{"formula": "Rb3Ac3NpS8", "sg": "R-3m", "xc": "r²SCAN+rVV10", "computed band gap [eV]": 1.3}
{"formula": "P63/mmc PdTe(10-10) on P63/m Ti3Se4(10-10)", "xc": "r²SCAN+rVV10", "shortest distance across [Å]": 2.52, "contact potential [eV]": 1.33}
{"formula": "Pa6C5H", "sg": "C2/m", "xc": "r2SCAN", "interband ε2 (0.5 eV)": 22, "interband ε2 (0.75 eV)": 9.6, "interband ε2 (1 eV)": 19, "interband ε2 (1.25 eV)": 20, "interband ε2 (1.5 eV)": 23, "interband ε2 (2 eV)": 18}
{"formula": "rubidium tetraperoxotantalate", "sg": "I-42m", "xc": "r2SCAN", "remark": "signs depend on the cell's orientation", "Pockels coefficient (r63) [pm/V]": 1.71, "Pockels coefficient (r41) [pm/V]": 0.25}
{"formula": "magnesite (magnesium carbonate)", "sg": "R-3c", "xc": "RPBE", "energy of formation [eV per atom]": -1.9, "experiment": "formation enthalpy = -266 kcal/mol (298 K)"}
{"formula": "BaZnAsF", "sg": "P4/nmm", "case": "temperature: 480", "xc": "r2SCAN", "lattice thermal conductivity along c at 480 K by the Boltzmann equation in r2SCAN [W/(m K)]": 1.95}
{"formula": "V3TiRh2", "sg": "P4mm", "xc": "PET-OMat-S (machine-learned potential)", "energy of formation [eV per atom]": -0.3}
{"formula": "Sn3CGe2", "sg": "P-4m2", "case": "+1.5% uniaxial strain along [001]", "xc": "TASK", "density of states within about 0.4 eV of the Fermi level [states/eV per atom]": 0.094}
{"formula": "Na3InO3", "sg": "P-1", "case": "vacancy on the oxygen sublattice (VO)", "xc": "the study of a defect (r²SCAN, against HSE06's band edges)", "mid-gap formation energy of an O vacancy at the oxygen-poor limit [eV]": -0.42}
{"formula": "Ca2Zn2As3", "sg": "C2/m", "case": "evaluated at temperature T = 300 K", "xc": "r2SCAN", "lattice thermal conductivity within one 100 nm grain (a) [W/(m K)]": 1.3, "lattice thermal conductivity within one 100 nm grain (b) [W/(m K)]": 2.4, "lattice thermal conductivity within one 100 nm grain (c) [W/(m K)]": 1.5}
{"formula": "Ga3BN4", "sg": "Cm", "xc": "a search for surface states (r²SCAN)", "computed reach of empty surface states into the gap [eV]": 0.46, "computed reach of filled surface states into the gap [eV]": 0.00, "computed part of the gap that surface states fill [eV]": 0.46}
{"formula": "CeIr2Zn20", "sg": "Fd-3m", "xc": "r2SCAN", "states at the Fermi level per eV per atom of its element (Ce 5d)": 0.61, "states at the Fermi level per eV per atom of its element (Ce 4f)": 2.89, "states at the Fermi level per eV per atom of its element (Ir 5d)": 0.24, "states at the Fermi level per eV per atom of its element (Zn 3d)": 0.005}
{"formula": "Hf6IrSn", "sg": "R-3", "xc": "r2SCAN", "energy of formation [eV per atom]": -0.4}
{"formula": "Sc2FeRh", "sg": "P4/mmm", "xc": "r2SCAN", "permittivity at 633 nm (ε1)": 0.56, "permittivity at 633 nm (ε2)": 14}
{"formula": "cubic scandium(III) fluoride", "case": "vacancy on the fluorine sublattice (VF)", "xc": "DD-RSH-CAM", "transition level above valence band (+1/0) [eV]": 10.43, "transition level below conduction band (+1/0) [eV]": 3.67, "transition level above valence band (0/-1) [eV]": 11.81, "transition level below conduction band (0/-1) [eV]": 2.28}
{"formula": "ZnAu2O4", "sg": "I4_1/a", "xc": "r2SCAN", "mean electron mass [electron masses]": 1.80}
{"formula": "a-C79H21 (ρ = 2.171 g/cm³)", "xc": "r²SCAN+rVV10", "remark": "a learned potential made the glass; this method failed its lab check; its conductivities tend to be low", "Allen-Feldman thermal conductivity (600 K) [W/(m K)]": 2.13}
{"formula": "Y3MgIn4Te8", "sg": "R-3m", "xc": "r²SCAN+rVV10", "colour CIELAB (L*)": 68, "colour CIELAB (a*)": -1, "colour CIELAB (b*)": -6, "colour CIELAB (C*)": 6}
{"formula": "Sr9LaNi5O20", "sg": "I4", "case": "double counting: following, kelvin: 600", "xc": "r²SCAN+DMFT at 600 K", "magnetic ions' share of the states at the poorer edge of the gap by DMFT, taken as 0 if there is no gap or a wide band sets it [%]": 0.00}
{"formula": "Fe2Ni2Ir", "sg": "C2/m", "xc": "r2SCAN", "sizes of spin moments (with spin-orbit coupling, Fe) [μB]": 3.12, "sizes of spin moments (with spin-orbit coupling, Ni) [μB]": 0.79, "sizes of spin moments (with spin-orbit coupling, Ir) [μB]": 0.71, "net spin moment (with spin-orbit coupling) [μB per formula unit]": 8.19}
{"formula": "MgTiN2", "sg": "R-3m", "case": "lattice fixed to that of MgZrN2", "xc": "B1WC", "computed smallest direct gap [eV]": 2.348}
{"formula": "ZrPd3In2", "sg": "P4/mmm", "xc": "r2SCAN", "nearest neighbours (Zr–Pd) [Å]": 2.82, "nearest neighbours (Pd–In) [Å]": 2.86}
{"formula": "Sc3As2Se", "sg": "Immm", "xc": "r2SCAN", "plasma energy [eV]": 4.1, "root mean square Fermi speed [×10⁶ m/s]": 0.66, "states of both spins at Fermi level [per eV per atom]": 0.30, "electron phonon coupling lambda": 0.21, "transport electron phonon coupling": 0.26, "phonon energy below which half of the transport coupling lies [meV]": 25}
{"formula": "TlSe-type thallium indium telluride", "xc": "r²SCAN, corrected for spin-orbit coupling", "energy of formation [eV per atom]": -0.5}
{"formula": "HgPdP2O7", "sg": "C2/c", "xc": "r2SCAN", "rms displacement along one axis at 0 K (Hg) [Å]": 0.038, "rms displacement along one axis at 0 K (Pd) [Å]": 0.038, "rms displacement along one axis at 0 K (P) [Å]": 0.043, "rms displacement along one axis at 0 K (O) [Å]": 0.064}
{"formula": "ZrPtSb", "sg": "Pnma", "xc": "r2SCAN", "electrons per atom (filled shells, Zr 4d)": 3.1, "band centre from the Fermi level (filled shells, Zr 4d) [eV]": -2.50, "electrons per atom (filled shells, Pt 5d)": 9.0, "band centre from the Fermi level (filled shells, Pt 5d) [eV]": -4.15, "electrons per atom (filled shells, Sb 5s)": 1.5, "band centre from the Fermi level (filled shells, Sb 5s) [eV]": -10.71}
{"formula": "chalcopyrite MgSiAs2", "sg": "I-42d", "case": "-3% biaxial strain in the (001) plane", "xc": "SevenNet-l3i5+D3(BJ) (machine-learned potential)", "lowest optical phonon at the zone centre (negative if imaginary) [cm⁻¹]": 54.58}
{"formula": "ZrNi4As2", "sg": "P4_2/mnm", "case": "(100) face, top layer As, then Ni", "xc": "r2SCAN", "work function [eV]": 4.8}
{"formula": "Sr2CuWO6", "sg": "I4/m", "xc": "HSE06", "electronic permittivity": 4.41, "refractive index": 2.10, "birefringence": 0.109, "reflectance below the gap": 0.126, "electronic polarisability [Å³ per formula unit]": 15.8}
{"formula": "Sc4SiC2Bi", "sg": "P-6m2", "xc": "r2SCAN", "plasma frequency [eV]": 4.68, "rms Fermi velocity [×10⁵ m/s]": 6.74, "resistivity times mean free path [×10⁻¹⁶ Ω m²]": 19.0, "lowest plasma frequency [eV]": 1.20, "highest plasma frequency [eV]": 5.66, "resistivity times mean free path along best axis [×10⁻¹⁶ Ω m²]": 13.1}
{"formula": "Rb3ScV2O8", "sg": "P-3m1", "xc": "r2SCAN", "gap slope with pressure [meV/GPa]": 8.2, "computed gap slope with log volume [eV]": -0.43, "computed least direct gap slope with log volume [eV]": -0.70, "hydrostatic bulk modulus [GPa]": 53.2}
{"formula": "Y3OsZn2", "sg": "P4/mmm", "xc": "HSE06", "elastic constant C33 [GPa]": 95.76, "elastic constant C44 [GPa]": 55.51, "Poisson's ratio (Hill average)": 0.254, "longitudinal speed of sound in a polycrystal [km/s]": 4.303, "transverse speed of sound in a polycrystal [km/s]": 2.470, "elastic Debye temperature [K]": 291.7}